[WC] monoclinic Pb3S2Se (space group No. 11), (010)-oriented surface, d_slab = 6.3 Å: conduction band minimum below the vacuum level = 3.83 eV
[rev-vdW-DF2] monoclinic HfS4Zr (space group No. 15), atomically thin sheet, 2-layer slab: conduction band minimum below the vacuum level = 5.44 eV
[HSE06] monoclinic BaBi2F8 (space group No. 12), (001)-oriented surface, top layer F, then 2 F, from the bulk band edges: conduction band minimum below the vacuum level = 2.02 eV
[r²SCAN] Cu2GaAlSe2S2 (space group C2), (110) surface, ending in Cu over S, Cu, Se and Ga, from the bulk band edges: conduction band minimum below the vacuum level = 3.95 eV
[r²SCAN] monoclinic gallium orthotantalate (space group No. 12), (111)-oriented surface, top layer O, then TaO and Ga, from the bulk band edges: conduction band minimum below the vacuum level = 3.29 eV
[PBEsol+D3(BJ)] rhombohedral CaINSr (space group No. 166), (11-20)-oriented surface, d_slab = 5.8 Å: conduction band minimum below the vacuum level = 1.96 eV
[r2SCAN+rVV10] monoclinic C8H4ClN2OTl (space group No. 14), (001)-oriented surface, top layer a half-occupied layer of H, then Cl, from the bulk band edges: conduction band minimum below the vacuum level = 3.25 eV
[HSE06] CrP4 (space group C2/c), (13-1) surface, ending in P over 2 P, from the bulk band edges: conduction band minimum below the vacuum level = 4.36 eV
[HSE06] CuBSeS (space group I212121), (012) surface, ending in S over Cu2B2Se2, from the bulk band edges: conduction band minimum below the vacuum level = 3.24 eV
[r²SCAN] Ba2YAlO5 (space group P21/c), (001) surface, ending in O over O and Ba, from the bulk band edges: conduction band minimum below the vacuum level = 1.04 eV
[r2SCAN+U] trigonal F6MgMnZn (space group No. 163), (10-11)-oriented surface, top layer F, then Zn and F, from the bulk band edges: conduction band minimum below the vacuum level = 2.80 eV
[HSE06] orthorhombic nickel(II) selenate (space group No. 63), (112)-oriented surface, top layer O, then O, from the bulk band edges: conduction band minimum below the vacuum level = 4.80 eV